DFT results

Q: What does r2SCAN meta-GGA give for the 4H-SiC–amorphous Si₀.₈Sc₀.₂O₁.₉ interface (remark: a learned potential made the glass)?
A: The dielectric film density is 2.40 g/cm^3 and the gate dielectric optical permittivity ε_opt is 2.38.

Q: What does r2SCAN meta-GGA give for the GaN–amorphous Ta₀.₉Al₀.₁O₂.₄ interface (remark: a learned potential made the glass)?
A: The dielectric film density is 6.533 g/cm^3 and the gate dielectric optical permittivity ε_opt is 3.785.

Q: What does r2SCAN meta-GGA give for the monolayer WSe₂–amorphous Ga₂Ge₂O₇ interface (remark: a learned potential made the glass; this method failed its lab check)?
A: The dielectric film density is 4.064 g/cm^3 and the gate dielectric optical permittivity ε_opt is 2.834.

Task: estimate the r2SCAN meta-GGA result for amorphous Ta1O1.82N0.45 on Ge (remark: a learned potential made the glass; this method failed its lab check).
Answer: dielectric film density 7.367 g/cm^3 and gate dielectric optical permittivity ε_opt 4.704

Task: estimate the r2SCAN meta-GGA result for amorphous Ti0.6Ca0.4O1.6 on monolayer MoS2 (remark: a learned potential made the glass; this method failed its lab check).
Answer: dielectric film density 3.216 g/cm^3 and gate dielectric optical permittivity ε_opt 3.808

Task: estimate the r2SCAN meta-GGA result for the 4H-SiC–amorphous Al₀.₆Si₀.₄N₁.₁₃ interface (remark: a learned potential made the glass).
Answer: dielectric film density 2.85 g/cm^3 and gate dielectric optical permittivity ε_opt 4.01

Task: estimate the r2SCAN meta-GGA result for the GaN–amorphous Zr₀.₉La₀.₁O₁.₆₇N₀.₁₉ interface (remark: a learned potential made the glass).
Answer: dielectric film density 5.375 g/cm^3 and gate dielectric optical permittivity ε_opt 4.677

Q: What does r2SCAN meta-GGA give for amorphous Nd0.6Al0.4O1.5 on InAlAs2 (remark: a learned potential made the glass; this method failed its lab check)?
A: The dielectric film density is 5.481 g/cm^3 and the gate dielectric optical permittivity ε_opt is 3.560.

Q: What does r2SCAN meta-GGA give for the GaN–amorphous B₀.₉Ti₀.₁O₁.₅₅ interface (remark: a learned potential made the glass)?
A: The dielectric film density is 1.670 g/cm^3 and the gate dielectric optical permittivity ε_opt is 2.120.

Task: estimate the r2SCAN meta-GGA result for the InAlAs₂–amorphous TiZrO₄ interface (remark: a learned potential made the glass; this method failed its lab check).
Answer: dielectric film density 4.289 g/cm^3 and gate dielectric optical permittivity ε_opt 4.565

Q: What does r2SCAN meta-GGA give for the GaN–amorphous Sn₂Ta₂O₉ interface (remark: a learned potential made the glass)?
A: The dielectric film density is 6.648 g/cm^3 and the gate dielectric optical permittivity ε_opt is 3.878.

Task: estimate the r2SCAN meta-GGA result for the monolayer WS₂–amorphous SiO₁.₇₁N₀.₁₉ interface (remark: a learned potential made the glass; this method failed its lab check).
Answer: dielectric film density 2.292 g/cm^3 and gate dielectric optical permittivity ε_opt 2.270

Task: estimate the r2SCAN meta-GGA result for the monolayer MoSe₂–amorphous SiₓTi₁₋ₓO₂ (x = 0.8) interface (remark: a learned potential made the glass; this method failed its lab check).
Answer: dielectric film density 2.360 g/cm^3 and gate dielectric optical permittivity ε_opt 2.444

Q: What does r2SCAN meta-GGA give for the GaN–amorphous Er₂Si₂O₇ interface (remark: a learned potential made the glass)?
A: The dielectric film density is 5.603 g/cm^3 and the gate dielectric optical permittivity ε_opt is 2.961.

Task: estimate the r2SCAN meta-GGA result for the Si–amorphous Lu₀.₈Ti₀.₂O₁.₆ interface (remark: a learned potential made the glass; this method failed its lab check).
Answer: dielectric film density 8.281 g/cm^3 and gate dielectric optical permittivity ε_opt 3.940